formula; symmetry; functional; result
Mg14ZnAlO16; Pmmm; r2SCAN; "permittivity at 633 nm (ε1) 0.26; permittivity at 633 nm (ε2) 2.4"
C8H15NO2; P-1; r2SCAN+rVV10; "elastic constant (C11) 38.7 GPa; elastic constant (C12) 10.4 GPa; elastic constant (C13) 13.0 GPa; elastic constant (C22) 36.5 GPa; elastic constant (C23) 6.2 GPa; elastic constant (C33) 28.2 GPa"